Formula & Symmetry & Case & Method & Result & lab value \\
\hline
Cu$_2$SSe$_3$SnZn & P1 & - & r2SCAN & vibrational entropy S$_{vib}$ at T = 50 K 40.8 J/(mol K); vibrational entropy S$_{vib}$ at T = 100 K 111.2 J/(mol K); vibrational entropy S$_{vib}$ at T = 200 K 220.0 J/(mol K); vibrational entropy S$_{vib}$ at T = 298 K 293.6 J/(mol K); vibrational entropy S$_{vib}$ at T = 600 K 428.8 J/(mol K); vibrational entropy S$_{vib}$ at T = 1000 K 529.6 J/(mol K) & - \\
NbCuAg intermetallic & P6$_3$/mmc & - & PBEsol+DMFT & Sommerfeld parameter γ 1.932 mJ/(mol K²) & - \\
alpha-strontium monoaluminate (SrAl2O4) & - & - & r2SCAN & Cv (T = 50 K) 20.3 J/(mol K); Cv (T = 100 K) 50.4 J/(mol K); Cv (T = 200 K) 93.8 J/(mol K); Cv (T = 298 K) 121.8 J/(mol K); Cv (T = 600 K) 156.1 J/(mol K); Cv (T = 1000 K) 167.3 J/(mol K) & heat capacity 119.03 J/(mol K) (298 K) \\
thallium manganese oxide TlMn$_3$O$_8$ & C2/m & - & r²SCAN+U & energy above the hull (EAH) 302 meV/atom; density of states at the Fermi level 0.26 per eV per atom; γ$_{bare}$ 7.4 mJ/(mol K²); crystal density 4.94 g/cc; E$_{form}$ (SOC) -1.254 eV/atom & - \\
NiTiTeO6 & P-31c & - & r²SCAN+U & Cv (T = 50 K) 18.9 J/(mol K); Cv (T = 100 K) 56.7 J/(mol K); Cv (T = 200 K) 122.4 J/(mol K); Cv (T = 298 K) 162.0 J/(mol K); Cv (T = 600 K) 205.2 J/(mol K); Cv (T = 1000 K) 216.9 J/(mol K) & - \\
AlC$_2$Zr$_3$ MAX phase & - & temperature: 300 & self-consistent phonons (a learned potential corrected by r²SCAN, on DFT's structure as the potential relaxed it when warm) & S$_{vib}$ (300 K, SCPH, r2SCAN-corrected MLIP) 128.4 J/(mol K); dynamical stabilization temperature (SCPH, r2SCAN-corrected potential) 0.0 K; σ^A (300 K, SCPH, r2SCAN-corrected MLIP, no zero-point motion) 0.14 & - \\
Ag$_4$InGa intermetallic & C2/m & - & r2SCAN & energy above the hull (EAH) 72 meV/atom; cohesive energy E$_c$ 2.75 eV/atom; density of states at the Fermi level 0.29 per eV per atom; γ$_{bare}$ 4.14 mJ/(mol K²); crystal density 9.15 g/cc & - \\
Ti$_3$NbPd intermetallic & C2/m & - & r2SCAN & energy above the hull (EAH) 68 meV/atom; cohesive energy E$_c$ 5.12 eV/atom; density of states at the Fermi level 1.13 per eV per atom; γ$_{bare}$ 13.35 mJ/(mol K²); crystal density 6.86 g/cc & - \\
Sc3Ga4Ge2 & P-62m & - & r2SCAN & energy above the hull (EAH) 84 meV/atom; cohesive energy E$_c$ 4.02 eV/atom; density of states at the Fermi level 0.39 per eV per atom; γ$_{bare}$ 8.37 mJ/(mol K²); crystal density 5.78 g/cc & - \\
Co4Pt5Cu & P4/mmm & +2% biaxial strain in the (001) plane & PBEsol+DMFT & Sommerfeld parameter γ 192.3 mJ/(mol K²) & - \\
As$_2$Ba$_2$Cr$_3$O$_2$ & I4/mmm & - & r2SCAN & vibrational entropy S$_{vib}$ at T = 50 K 28.8 J/(mol K); vibrational entropy S$_{vib}$ at T = 100 K 93.6 J/(mol K); vibrational entropy S$_{vib}$ at T = 200 K 204.3 J/(mol K); vibrational entropy S$_{vib}$ at T = 298 K 282.6 J/(mol K); vibrational entropy S$_{vib}$ at T = 600 K 432.0 J/(mol K); vibrational entropy S$_{vib}$ at T = 1000 K 544.5 J/(mol K) & - \\
Co$_2$PtNi$_2$ intermetallic & C2/m & - & PBEsol+DMFT & Sommerfeld parameter γ 77.10 mJ/(mol K²) & - \\
strontium scandium sulfide SrSc$_2$S$_4$ & Pnma & - & r2SCAN & vibrational entropy S$_{vib}$ at T = 50 K 12.6 J/(mol K); vibrational entropy S$_{vib}$ at T = 100 K 53.2 J/(mol K); vibrational entropy S$_{vib}$ at T = 200 K 135.8 J/(mol K); vibrational entropy S$_{vib}$ at T = 298 K 196.0 J/(mol K); vibrational entropy S$_{vib}$ at T = 600 K 312.2 J/(mol K); vibrational entropy S$_{vib}$ at T = 1000 K 400.4 J/(mol K) & - \\
L10 titanium monoaluminide (TiAl) & - & - & PBEsol+DMFT at 600 K with a fixed double counting & magnetic-ion contribution to the states at the poorer edge of the DMFT gap (0 if there is no gap or a wide band sets it) 0.00 %; electronic heat capacity coefficient by DMFT 5.98 mJ/(mol K²) & - \\
Os$_2$Rh$_5$Cu intermetallic & I4/mmm & using the Fe$_2$Rh$_5$Cu cell parameters & PBEsol+DMFT & Sommerfeld parameter γ 23.664 mJ/(mol K²) & - \\
PdCu5Ga2 & Pbam & - & r2SCAN & energy above the hull (EAH) 34 meV/atom; cohesive energy E$_c$ 3.84 eV/atom; density of states at the Fermi level 0.32 per eV per atom; γ$_{bare}$ 6.08 mJ/(mol K²); crystal density 9.29 g/cc & - \\